* CsBrF4 (cesium tetrafluorobromate) (#71): r²SCAN Raman shift of the strongest line 509 cm⁻¹, area percentage of the strongest Raman peak 27, Raman efficiency (strongest line) 180 ×10⁻⁹ per cm per sr, Raman efficiency summed over all modes 660 ×10⁻⁹ per cm per sr, average electronic dielectric constant 2.45
* ordered Ba0.5Sr0.5CuSeF (#99): r²SCAN Raman shift of the strongest line 97 cm⁻¹, area percentage of the strongest Raman peak 49, Raman efficiency (strongest line) 810 ×10⁻⁹ per cm per sr, Raman efficiency summed over all modes 1600 ×10⁻⁹ per cm per sr, average electronic dielectric constant 5.42
* γ-indium(III) selenide: r2SCAN+rVV10 and r2SCAN Raman shift of the strongest line 147 cm⁻¹, area percentage of the strongest Raman peak 46, Raman efficiency (strongest line) 4800 ×10⁻⁹ per cm per sr, Raman efficiency summed over all modes 10000 ×10⁻⁹ per cm per sr, average electronic dielectric constant 6.81 [expt.: In2Se3 (phase not stated): electronic permittivity 9.53]